According to rMS-RPBEl, the zinc tantalum nitride ZnTaN$_{2}$ in P4/mmm (with the lattice vectors of MgTaN$_{2}$) has an electronic DOS in a window of about ±0.2 eV centered on the Fermi energy of 0.199 states/eV per atom and a mean magnitude of the group velocity on the Fermi surface of 8.369 10⁵ m/s. According to PBEsol, Ca$_{2}$PdAu$_{3}$In$_{2}$ intermetallic in P3m1 (under 4 GPa pressure) has an electronic DOS in a window of about ±0.2 eV centered on the Fermi energy of 0.466 states/eV per atom. At the BEEF-vdW level, the (100) surface of Zr5Cu2Al in I4/mmm (10.7 Å film) shows an electronic DOS in a window of about ±0.2 eV centered on the Fermi energy of 1.091 states/eV per atom. According to WC, the indium bismuth sulfide InBiS$_{2}$ in R$\bar{3}$m ((0001) biaxial strain, ε = +1.6%) has an electronic DOS in a window of about ±0.2 eV centered on the Fermi energy of 0.149 states/eV per atom, an energy difference ΔE with respect to the unstrained lattice of 4.560 meV per atom and a ⟨σ$_{∥}$⟩ (tension positive) of 1.699 GPa.